Computed values

Task: estimate the r²SCAN shifted to the HSE06 gap + SOC result for triclinic NaHAt [P-1].
Answer: refractive index at 589 nm normal to the bc plane 1.92, index of refraction at 10° to the b-axis for a wavelength of 589 nm 1.92 and refractive index at 8° from [001] at a wavelength of 589 nm 1.97

Q: What does r²SCAN+rVV10 shifted to the HSE06 gap give for tetragonal K₂PbCdCl₆ [P4mm]?
A: The ordinary refractive index at 589 nm is 1.83 and the refractive index nc at 589 nm is 1.86.

Task: estimate the r²SCAN+rVV10 shifted to the HSE06 gap result for monoclinic MgHTe [C2/m].
Answer: refractive index at 10° from [001] at a wavelength of 589 nm 2.22, real part of the refractive index for E ∥ b at 589 nm 2.30 and 589 nm refractive index along an indicatrix axis inclined at 11° to a 2.32

Task: estimate the r²SCAN shifted to the HSE06 gap result for tetragonal K₂PaTaO₆ [P4mm].
Answer: ordinary refractive index at 589 nm 1.99 and refractive index nc at 589 nm 1.98

Task: estimate the r²SCAN+U shifted to the HSE06 gap result for MnV5O12 [C2].
Answer: 589 nm refractive index along an indicatrix axis inclined at 15° to a 1.60, real part of the refractive index for E ∥ b at 589 nm 1.80 and refractive index at 35° from [001] at a wavelength of 589 nm 1.98

Task: estimate the r²SCAN+rVV10 shifted to the HSE06 gap result for ZrBr2Cl6 [C2/c].
Answer: refractive index at 589 nm nearly normal to the bc plane 1.79, real part of the refractive index for E ∥ b at 589 nm 2.14 and refractive index at 3° from [001] at a wavelength of 589 nm 2.22

Task: estimate the r²SCAN shifted to the HSE06 gap result for huntite-type erbium aluminum borate.
Answer: ordinary refractive index at 589 nm 1.75 and refractive index nc at 589 nm 1.69

Task: estimate the r²SCAN+rVV10 shifted to the HSE06 gap result for monoclinic LaAlTe₃ [C2/m].
Answer: refractive index at 23° from [001] at a wavelength of 589 nm 3.38, real part of the refractive index for E ∥ b at 589 nm 3.51 and 589 nm refractive index along an indicatrix axis inclined at 24° to a 3.56

Q: What does r²SCAN+U shifted to the HSE06 gap give for tetragonal Sr₂CrHfO₆ [I4/m]?
A: The ordinary refractive index at 589 nm is 2.34 and the refractive index nc at 589 nm is 2.10.

Q: What does r²SCAN+rVV10 shifted to the HSE06 gap give for trigonal Tl₂PtAs₂S₆ [P-3]?
A: The ordinary refractive index at 589 nm is 3.86 and the refractive index nc at 589 nm is 4.38.

Q: What does r²SCAN shifted to the HSE06 gap give for orthorhombic Li₄AsF [Cmc2₁]?
A: The index of refraction along a at a wavelength of 589 nm is 2.44, the real part of the refractive index for E ∥ b at 589 nm is 2.51 and the refractive index nc at 589 nm is 2.47.

Task: estimate the r²SCAN+U+rVV10 shifted to the HSE06 gap result for monoclinic KPbMnCl₆ [C2/c].
Answer: 589 nm refractive index along an indicatrix axis inclined at 11° to a 1.70, refractive index at 14° from [001] at a wavelength of 589 nm 1.77 and real part of the refractive index for E ∥ b at 589 nm 1.83